PBEsol run on PbSi3 [P-4m2] finished: volume of the unit cell = 96.55 Å³, number of formula units Z = 1
BLYP run on Hf2Ta2CN3 [#99] finished: volume of the conventional unit cell = 94.32 Å³, number of formula units Z = 1
HSE06 run on Y3PdMg2 [#123] finished: unit cell volume (Z = 1) = 153.0 Å³
r²SCAN run on PbSi6 [#65] finished: unit cell volume = 3373 Å³, number of atoms in the cell = 154
r2SCAN+U run on InMoF6 [#148] finished: cell volume (hexagonal axes, 24 atoms) = 345.8 Å³, volume per atom = 14.41 Å³
r2SCAN+rVV10 run on TiMoTc2 [#225] finished: volume of the unit cell = 235.8 Å³, number of formula units Z = 4, volume per atom = 14.74 Å³
r²SCAN run on CaNdCo3 [#36] finished: unit cell volume = 378.6 Å³, number of atoms in the cell = 20
PBEsol run on Hf5ZrGa3O3 [#8] finished: unit-cell volume (Z = 2) = 363.4 Å³